1. YScTe2Se2 (P21/c): r2SCAN unit cell volume 672.7 Å³, number of formula units Z 4, volume per atom 28.03 Å³
2. Nb4GeC3 (P63/mmc): PBEsol unit cell volume (Z = 2) 200.8 Å³
3. ordered Hf1.5Zr1.5N2 (Cm): PBEsol unit cell volume 277.3 Å³, number of atoms in the cell 20
4. half-Heusler CuMgSb (F-43m): PBEsol unit cell volume (Z = 4) 233.7 Å³
5. chromium tantalate (Cmmm): PBE unit cell volume (12 atoms) 133.1 Å³, volume per atom 11.09 Å³
6. orthorhombic silicon phosphide: MACE-MPA-0+D3(BJ) (machine-learned potential) unit cell volume 956.7 Å³, number of formula units Z 24, volume per atom 19.93 Å³
7. indium(III) phosphate (P3121): r2SCAN unit cell volume (18 atoms) 249.5 Å³, volume per atom 13.86 Å³
8. MnCo4 intermetallic (P-1): MEAM (force field) unit cell volume (Z = 1) 55.81 Å³, volume per atom 11.16 Å³